Calculated properties

GeSi3O8 (space group C2) by MACE-MPA-0 (machine-learned potential) -> volume of the conventional unit cell (24 atoms) 376.9 Å³
Hf$_{2}$Hg$_{2}$U (space group I4/mmm, tetragonal) by DFT (r2SCAN) -> unit cell volume 222.6 Å³, number of formula units Z 2